Calculated properties

## MoNi4Pt5 (P4/mmm)
r2SCAN meta-GGA results
volume: 13.5 Å³/atom

## Ti6N (P-31m)
r2SCAN meta-GGA results
volume: 15.4 Å³/atom

## intermetallic Y4Ag3Zn (P4/mmm, tetragonal)
r2SCAN meta-GGA results
volume: 23.5 Å³/atom

## silver zinc rhodium fluoride (AgZnRhF6) (P-31c, trigonal)
r2SCAN meta-GGA results
volume: 14.0 Å³/atom

## potassium thallium tantalum selenide (K2TlTaSe4) (I-42m, tetragonal)
TPSS results
volume: 33.1 Å³/atom

## SrMoF7 (P21)
r2SCAN+U results
volume: 12.9 Å³/atom

## lanthanum yttrium scandium telluride (LaYScTe3) (P21/m, monoclinic)
r2SCAN+rVV10 results
volume: 30.5 Å³/atom

## ScFeO3 (R-3c)
PET-OMat-S (machine-learned potential) results
volume: 11.0 Å³/atom

## CaGa2AsPO7 (R3)
r2SCAN meta-GGA results
volume: 15.0 Å³/atom

## platinum selenide (PtSe) (P42/m, tetragonal)
r2SCAN meta-GGA results
volume: 19.9 Å³/atom

## C9H13AgBr2N4S (P-1, triclinic)
r2SCAN+rVV10 results
volume: 11.9 Å³/atom

## ordered Ti0.5Zr0.5O2 (C2/m, monoclinic), uniaxial [001] strain of -3%
rigid-ion Morse (force field) results
volume: 13.4 Å³/atom

## ordered Ba0.75Sr0.25TiO3 (I4mm, tetragonal)
r2SCAN meta-GGA results
volume: 12.7 Å³/atom

## YIn4 (P21/m)
MACE-MPA-0 (machine-learned potential) results
volume: 25.6 Å³/atom

## intermetallic V5Ag (Cmmm, orthorhombic)
optB88-vdW results
volume: 14.0 Å³/atom

## Y2Sc2O (P4/mmm)
r2SCAN meta-GGA results
volume: 21.9 Å³/atom